Simulation summary

KBe4As3 in No. 123 was studied in PET-OMAD-S (machine-learned potential), where its volume equals 17 Å³/atom.
Within r2SCAN+rVV10, TlCdSnCl5 in No. 15 is found to have a mean Bader charge (Tl) of 0.78 e, a mean Bader charge (Cd) of 1.17 e, a mean Bader charge (Sn) of 1.36 e and a mean Bader charge (Cl) of -0.66 e.
AgSc5S8 in No. 216 (temp. 600 K) was studied in DFT-r2SCAN, where its frequency below which heat is carried (50%) equals 37 cm-1 and its frequency below which heat is carried (90%) equals 155 cm-1.
Within PBEsol+DMFT, NbMo2CrN2 in No. 99 (+3% biaxial strain parallel to (001), zero out-of-plane strain) is found to have a largest lasting moment of a d shell in the paramagnet of 2.887 μB and a largest instantaneous moment of a d shell of 3.253 μB.
zinc tantalate in No. 5 was studied in HSE06+BSE, where its binding energy of the lowest direct exciton equals 0.835 eV, its energy of the lowest bright exciton equals 5.017 eV and its refractive index at 589 nm with excitons equals 2.166.
CuGa3 in No. 71 was studied in DFT-r2SCAN, where its states at the Fermi level per eV per atom of its element (Cu 3d) equals 0.099, its states at the Fermi level per eV per atom of its element (Ga 4s) equals 0.074 and its states at the Fermi level per eV per atom of its element (Ga 4p) equals 0.30.
Experimentally, Y2WO6 (P2/c) has a formation enthalpy of -2929 kJ/mol. Within DFT-r2SCAN, Y2WO6 in P212121 is found to have a formation energy of -3.3 eV/atom.
Holes in CaAl2Si2-type BaCd2As2 in P-3m1 was studied in r2SCAN + spin-orbit coupling (remark: The undoped crystal's own electrons and holes change the coefficient by 10 μV/K or more up to 10¹⁹ per cm³ at 900 K, and the second set's often at heavier doping and lower temperature too. Those values hang on the gap, and on giving electrons and holes the same relaxation time. r2SCAN usually makes a gap too narrow. HSE06 gives these bands a gap of 0.88 eV), where its Seebeck coefficient at 600 K (doping 1e+18 per cm³) equals 522 μV/K, its Seebeck coefficient at 600 K (doping 1e+19 per cm³) equals 335 μV/K, its Seebeck coefficient at 600 K (doping 1e+20 per cm³) equals 172 μV/K and its Seebeck coefficient at 600 K (doping 1e+21 per cm³) equals 75 μV/K.
The V(Sn)-Na(Sn) associate in tetragonal tin monoxide was studied in DFT-HSE06, where its binding energy (positive if they attract) (Fermi level at the valence band's top) equals -0.17 eV, its binding energy (positive if they attract) (Fermi level at mid-gap) equals -0.17 eV, its binding energy (positive if they attract) (Fermi level at the conduction band's bottom) equals -0.17 eV and its binding energy (positive if they attract) (between neutral defects) equals -0.17 eV.
chalcopyrite AgAlSe2 in I-42d was studied in DFT-r2SCAN, where its specific heat at 300 K equals 0.317 J/(g K).
The (01-15) surface plane of CdSn2As2 in No. 166 was studied in r2SCAN+rVV10, where its surface energy equals 0.6 J/m2.
Within DFT-r2SCAN, Y2Rh3Sn5 in No. 36 is found to have a colour CIELAB (L*) of 76, a colour CIELAB (a*) of -1, a colour CIELAB (b*) of 1 and a colour CIELAB (C*) of 2.